PET-OMAD-S (machine-learned potential) predicts that tungsten mononitride (P6_3mc) has a volume of the conventional unit cell (4 atoms) of 45.97 Å³.
r2SCAN meta-GGA predicts that KLaGe4 (P-3m1) has a volume of the conventional unit cell of 156.8 Å³, a number of formula units Z of 1 and a volume per atom of 26.13 Å³.
r2SCAN meta-GGA gives Sr6CaMg (I4/mmm) a volume of the conventional unit cell of 799.4 Å³, a number of formula units Z of 2 and a volume per atom of 49.96 Å³.
DFT (PBEsol) predicts that SnPbZr6O8F12 (F-43m) has a volume of the conventional unit cell (112 atoms) of 1290 Å³.
r2SCAN meta-GGA gives R-Nb2O5 (C2/m) a volume of the conventional unit cell of 196.4 Å³, a number of formula units Z of 2 and a volume per atom of 14.03 Å³.
DFT (PBEsol) gives ordered HgS0.75Se0.25 (I4/mmm) a volume of the conventional unit cell of 334.4 Å³, a number of atoms in the cell of 16 and a volume per atom of 20.90 Å³.
DFT (PBEsol) gives Hf5Fe4Pd (P4/mmm) a volume of the conventional unit cell of 154.2 Å³ and a number of atoms in the cell of 10.
EAM (force field) gives Co3Ni8 (C2/m) a volume of the conventional unit cell of 241.3 Å³ and a number of formula units Z of 2.
r2SCAN+D4 predicts that (P3N3Br2Cl4)(Br2) (Cm) has a volume of the conventional unit cell (Z = 2) of 733.0 Å³.
SevenNet-l3i5 (machine-learned potential) gives Pt3NiGeSi3 (Pm) a volume of the conventional unit cell (8 atoms) of 119.2 Å³.
r2SCAN meta-GGA gives L12 terbium trialuminide a volume of the conventional unit cell (4 atoms) of 76.48 Å³.
DFT (PBE) gives fergusonite lanthanum niobate a volume of the conventional unit cell (24 atoms) of 346.5 Å³.
r2SCAN meta-GGA predicts that KLiBe2P2 (P-3m1) has a volume of the conventional unit cell of 102.9 Å³, a number of formula units Z of 1 and a volume per atom of 17.15 Å³.
MACE-MPA-0+D3(BJ) (machine-learned potential) predicts that Ba2In3GaO8 (P3) has a volume of the conventional unit cell of 261.9 Å³ and a number of atoms in the cell of 14.
r2SCAN+rVV10 predicts that Cs3TlCl4 (P4/mmm) has a volume of the conventional unit cell (Z = 1) of 258.6 Å³.
r2SCAN meta-GGA predicts that Sr3RuN3 (Cmcm) has a volume of the conventional unit cell of 514.1 Å³ and a number of formula units Z of 4.
r2SCAN+U predicts that Fr9Mn2O2F9 (Imm2) has a volume of the conventional unit cell (Z = 2) of 1054 Å³.
PET-MAD-S 1.6 (machine-learned potential) predicts that SrAgAs (P-6m2) has a volume of the conventional unit cell of 75.69 Å³, a number of atoms in the cell of 3 and a volume per atom of 25.23 Å³.
MACE-MPA-0 (machine-learned potential) predicts that Ir5Rh4 (I4/mmm) has a volume of the conventional unit cell (Z = 2) of 256.3 Å³.
r2SCAN meta-GGA gives NaZnBi6 (Amm2) a volume of the conventional unit cell (Z = 2) of 540.3 Å³.
r2SCAN meta-GGA predicts that CsNiH3 (P63/mmc) has a volume of the conventional unit cell of 154.9 Å³ and a number of atoms in the cell of 10.
r2SCAN+rVV10 predicts that BiVC2 (P6_3mc) has a volume of the conventional unit cell of 137.8 Å³ and a number of formula units Z of 2.
DFT (PBEsol) gives ReAlGe (P4/nmm) a volume of the conventional unit cell of 85.37 Å³ and a number of formula units Z of 2.
DFT (PBEsol) predicts that Ta3NbAs4Se4 (C2) has a volume of the conventional unit cell (24 atoms) of 441.4 Å³ and a volume per atom of 18.39 Å³.